Simulation summary

crystal	symmetry	functional	colour CIELAB (L*)	colour CIELAB (a*)	colour CIELAB (b*)	colour CIELAB (C*)
La2YSb3	P-3m1, trigonal	r2SCAN+rVV10	68	0.00	0.00	0.00
BaPd6Ag6	Immm, orthorhombic	r2SCAN meta-GGA	78	3	6	6
ZrCuP	I4/mmm, tetragonal	r2SCAN meta-GGA	74	-4	2	4
Y3Ir2Ge3	Cmcm, orthorhombic	r2SCAN meta-GGA	70	4	-3	5
NbPd4Au	C2/m, monoclinic	r2SCAN meta-GGA	81	2	-3	4
Pd3Cu4Au	P4/mmm, tetragonal	r2SCAN meta-GGA	83	1	5	5
In8As	I4/mmm, tetragonal	r2SCAN meta-GGA	93	0.00	2	2
ordered SrRh2Sn0.5Ge1.5	P-4m2, tetragonal	r2SCAN meta-GGA	78	1	7	7